Calculated properties

MnCr2GeS6 (R3)
functional: r2SCAN meta-GGA
unit cell volume (hexagonal axes): 531.9 Å³
number of formula units Z: 3
volume per atom: 17.73 Å³

Sr3La2O6 (C2/m)
functional: HSE06 hybrid DFT
unit cell volume: 410.5 Å³
number of formula units Z: 2
volume per atom: 18.66 Å³

Y2MnFeO6 (P2_1/c)
functional: r2SCAN+U
unit cell volume (Z = 2): 226.4 Å³

SrLa2O2F4 (I4/mmm)
functional: DFT (PBEsol)
unit cell volume (Z = 2): 261.2 Å³
volume per atom: 14.51 Å³

CoAu2Cu (C2/m)
functional: RPBE
unit cell volume: 124.5 Å³
number of atoms in the cell: 8

BiNi2ScO6 (R3)
functional: r2SCAN+U
unit cell volume (hexagonal axes, 30 atoms): 340.8 Å³

Co4Ti3Al (Im-3m)
functional: r2SCAN+rVV10
unit cell volume (16 atoms): 203.7 Å³

zinc blende GaN
functional: r2SCAN meta-GGA
unit cell volume (8 atoms): 91.50 Å³

Rb2Ti6O13 (C2/m)
functional: r2SCANh
unit cell volume (42 atoms): 541.8 Å³

spinel CuV2S4
functional: SCAN
unit cell volume (Z = 8): 952.6 Å³

Fe8Ga2C (Cmmm)
functional: r2SCAN meta-GGA
unit cell volume (22 atoms): 255.4 Å³
volume per atom: 11.61 Å³

Pb16HfTi15O48 (Fm-3m)
functional: r2SCANh
unit cell volume: 3907 Å³
number of formula units Z: 4

BaAs (C2/m)
functional: DFT (PBEsol)
unit cell volume (Z = 4): 255.7 Å³

MgSbO2F (P2_1/m)
functional: BEEF-vdW
unit cell volume: 144.1 Å³
number of atoms in the cell: 10
volume per atom: 14.41 Å³

malayaite (CaSnSiO5)
functional: LAK
unit cell volume: 398.4 Å³
number of atoms in the cell: 32
volume per atom: 12.45 Å³

Pt2SnO6 (P2/m)
functional: HSE06 hybrid DFT
unit cell volume: 309.1 Å³
number of atoms in the cell: 18

MgMnO2 (P4/mmm)
functional: PET-OMat-S (machine-learned potential)
remark: not the ground state
unit cell volume: 44.34 Å³
number of formula units Z: 1

Hf2Ta2C3N (Pmmm)
functional: MS-PBEl
unit cell volume: 92.63 Å³
number of atoms in the cell: 8

SiGa (I-4m2)
functional: DFT (PBE)
unit cell volume (Z = 2): 68.85 Å³
volume per atom: 17.21 Å³

Mg3RuPd2Ge3 (P-62m)
functional: PET-OMat-S (machine-learned potential)
unit cell volume (Z = 1): 147.7 Å³
volume per atom: 16.41 Å³

antifluorite Na2O
functional: DFT (PBEsol)
unit cell volume: 169.1 Å³
number of formula units Z: 4
volume per atom: 14.09 Å³

TlBiSTe (R3m)
functional: HSE06 hybrid DFT
unit cell volume (hexagonal axes): 377.5 Å³
number of atoms in the cell: 12
volume per atom: 31.46 Å³

HfAgSn (P-62m)
functional: r2SCAN meta-GGA
unit cell volume: 185.3 Å³
number of atoms in the cell: 9

Nb4V2C3 (P31m)
functional: DFT (PBEsol)
unit cell volume: 115.2 Å³
number of atoms in the cell: 9